Simulation summary

LiNbO3-type ULiO3 was studied in r²SCAN, where its net magnetization equals 0.00 Bohr magnetons per atom. Within r²SCAN, BaCa2Ag2Sn2 (space group R-3m) is found to have a Fermi-level density of states g(E_F) in the presence of SOC of 0.12 per eV per atom.